Computed values

r2SCAN+rVV10 and r2SCAN run on orthorhombic BaHgSe₂ [Pmc2₁, no. 26] finished: frequency of the most intense IR-active phonon = 120 cm⁻¹, intensity of the strongest IR band = 167 km/mol, ΣI_IR = 668 km/mol, largest ωLO among the polar modes = 245 cm⁻¹
r2SCAN+rVV10 run on HfGeAs2 [P4/nmm] finished: crystal density = 8.93 g cm⁻³, decomposition energy (negative if stable) = 136 meV atom⁻¹, cohesive energy of the solid = 4.74 eV/atom, Fermi-level density of states = 0.24 per eV per atom
r2SCAN+U run on tetragonal K₂FeF₄ [I4/mmm, no. 139] finished: m* of holes parallel to the (001) plane = 39 m0
DFT-r2SCAN run on monoclinic Hf₁₅Ge₁₆Bi [Cm, no. 8] finished: modulus of rigidity (G) = 60 GPa, modulus of elasticity in tension = 155 GPa
DFT-r2SCAN run on monoclinic Li₂Ti₆O₁₃ (lithium hexatitanate) [C2/m, no. 12] finished: average Li vibrational frequency ωav = 347 cm⁻¹, average Ti vibrational frequency ωav = 321 cm⁻¹, average O vibrational frequency ωav = 436 cm⁻¹
Boltzmann equation in r2SCAN run on rhombohedral Cd₂FeSbO₆ [R3, no. 146] finished: r2SCAN BTE coherent share of κ_lat at 300 K = 4.28 %, ⟨Γ/ω⟩ (phonon BTE, r2SCAN, 300 K) = 2.28 %
r2SCAN+rVV10 run on a-Hf₀.₅₆Ti₀.₄₄O₂ (remark: a learned potential made the glass) finished: isochoric specific heat capacity from harmonic phonons at 500 K = 0.433 J/g·K, isochoric specific heat capacity from harmonic phonons at 600 K = 0.448 J/g·K
SevenNet-l3i5 (machine-learned potential) run on rhombohedral BaAg₂Ga [R3̄m, no. 166] finished: frequency of the lowest Γ-point optical mode (negative values denote imaginary frequencies) = 58.81 cm⁻¹